First-principles data

Q: What does DFT-r2SCAN give for LiTaO₃ (lithium tantalum oxide) (R3̄c, No. 167)?
A: The calculated a_V (lowest direct gap) is -2.23 eV and the bulk modulus (K) is 165 GPa.
When LiTaO3 (R3c) is measured, the bulk modulus is 124.6 GPa (single crystal, 298 K, constant E, Reuss value from measured single-crystal elastic constants).

Q: What does r2SCAN+rVV10 give for WS₂ (tungsten sulfide) (P6̄m2, No. 187)?
A: The calculated a_V (lowest direct gap) is -0.76 eV and the bulk modulus (K) is 36.5 GPa.
As measured, WS2 (P63/mmc) has a bulk modulus of 61 GPa.

Task: estimate the r2SCAN+U result for FeAlF₆ (iron aluminum fluoride) (R3̄, No. 148).
Answer: calculated a_V (lowest direct gap) 1.01 eV, logarithmic volume derivative of the magnetic moment 0.00 and bulk modulus (K) 29.1 GPa

Q: What does r2SCAN+rVV10 give for NbVS₄ (niobium vanadium sulfide) (Pm, No. 6)?
A: The calculated a_V (lowest direct gap) is 3.98 eV, the logarithmic volume derivative of the magnetic moment is 0.57 and the bulk modulus (K) is 36.3 GPa.

Task: estimate the r2SCAN+rVV10 result for BaAl₂SnS₆ (barium aluminum tin sulfide) (C2/c, No. 15).
Answer: calculated a_V (lowest direct gap) -0.88 eV and bulk modulus (K) 55.2 GPa